Calculated properties

CrP₂S₆ (R3, no. 146) by r2SCAN+rVV10 → volume of the unit cell (hexagonal axes) 559.4 Å³, number of formula units Z 3
CaHf₇C₄N₄ (R3m, no. 160) by LDA → volume of the unit cell (hexagonal axes, 48 atoms) 567.8 Å³
TiIrAl₂ (Cmmm, no. 65) by r²SCAN → volume of the unit cell (Z = 2) 118.9 Å³, volume per atom 14.86 Å³
AlNb₂W₅ (Pm, no. 6) by HSE06 → volume of the unit cell 129.3 Å³, number of formula units Z 1
TaRhPd (I4mm, no. 107) by r²SCAN → volume of the unit cell (Z = 2) 93.36 Å³, volume per atom 15.56 Å³
InAlGe (P6₃/mmc, no. 194) by GGA-PBE (remark: doubtful: it relaxed to a cell whose proportions differ from the given one's by over 8%) → volume of the unit cell (Z = 2) 144.1 Å³
TlInCl₂F₄ (C2/m, no. 12) by GGA-PBEsol → volume of the unit cell (16 atoms) 293.0 Å³, volume per atom 18.31 Å³
BaCuTiH₆ (F4̄3m, no. 216) by PET-OMat-S (machine-learned potential) → volume of the unit cell (Z = 4) 458.4 Å³, volume per atom 12.73 Å³
B1 cesium hydride by revTPSS → volume of the unit cell (8 atoms) 260.9 Å³, volume per atom 32.62 Å³
Hf₄ZrCN₄ (R3m, no. 160) by PET-MAD-S 1.6 (machine-learned potential) → volume of the unit cell (hexagonal axes) 357.6 Å³, number of formula units Z 3
ZrCuSiAs (P4/nmm, no. 129) by GGA-PBEsol → volume of the unit cell 126.0 Å³, number of atoms in the cell 8, volume per atom 15.75 Å³
ZnIn2Te4 (Fd-3m) by GGA-PBEsol → volume of the unit cell (Z = 8) 1711 Å³
Mn₂Pt₁₀AsP (I4/mmm, no. 139) by LDA → volume of the unit cell 415.0 Å³, number of formula units Z 2
Ni2AgCuIn8 (P422) by r2SCAN+rVV10 → volume of the unit cell (Z = 1) 231.3 Å³
Ir₄SbAs₃S₄ (R3, no. 146) by PET-OMat-S (machine-learned potential) → volume of the unit cell (hexagonal axes) 622.2 Å³, number of atoms in the cell 36
LiCu₂VS₄ (P4̄2m, no. 111) by r²SCAN → volume of the unit cell 170.7 Å³, number of formula units Z 1
PdNi (C2/m) by MACE-MPA-0 (machine-learned potential) → volume of the unit cell (8 atoms) 106.3 Å³
Ti₄RuFe₃ (I4/mmm, no. 139) by r²SCAN → volume of the unit cell (32 atoms) 422.2 Å³
PH₄I (P4/nmm, no. 129) by r2SCAN+rVV10 → volume of the unit cell 180.6 Å³, number of atoms in the cell 12, volume per atom 15.05 Å³
NaIn₂I₃ (Immm, no. 71) by r²SCAN → volume of the unit cell 477.5 Å³, number of formula units Z 2, volume per atom 39.80 Å³
Ho₃Pd₄Ge₄ (Immm, no. 71) by r²SCAN → volume of the unit cell (22 atoms) 404.8 Å³
LiMgIrH6 (P-43m) by r²SCAN → volume of the unit cell (Z = 4) 293.0 Å³
Ba₂Ca₆Zn₃Ag (I4mm, no. 107) by GGA-PBEsol → volume of the unit cell 755.1 Å³, number of formula units Z 2
In4Se3S (P3m1) by r2SCAN+D3(BJ) → volume of the unit cell 230.9 Å³, number of atoms in the cell 8
GaAl₂N₃ (I4/mmm, no. 139) by LDA → volume of the unit cell (12 atoms) 101.8 Å³, volume per atom 8.483 Å³
InZr₂N₂ (P4/nmm, no. 129) by r²SCAN → volume of the unit cell 307.2 Å³, number of formula units Z 4, volume per atom 15.36 Å³
Ca2GeSiN4 (Pc) by r²SCAN → volume of the unit cell 205.6 Å³, number of formula units Z 2
LuCd₄O(BO₃)₃ (Cm, no. 8) by PBE0 → volume of the unit cell (36 atoms) 424.8 Å³
LiPtGa₂ (Fm3̄m, no. 225) by GGA-PBE → volume of the unit cell 237.6 Å³, number of atoms in the cell 16
Ca₂As₅P (Cm, no. 8) by PET-OMAD-S (machine-learned potential) → volume of the unit cell 348.3 Å³, number of formula units Z 2
Sc₃Hf₂AlRh₆ (Immm, no. 71) by HSE06 → volume of the unit cell (Z = 2) 389.3 Å³, volume per atom 16.22 Å³
CdMg₃O₄ (P4̄m2, no. 115) by HSE06 → volume of the unit cell 102.9 Å³, number of formula units Z 1